Calculated properties

(Nb0.9375Bi0.0625)2O5 (space group C2/c, monoclinic), random solid solution / DFT-HSE06 / calculated energy gap: 3.29 eV
2H-VTe2 / DFT-HSE06 / calculated energy gap: 0.00 eV
Cd2GeTe4 (space group P-42m) / DFT-HSE06 / calculated energy gap: 1.04 eV
SbB3N2P2 (space group P3m1, trigonal) / MS-B86bl / calculated energy gap: 0.00 eV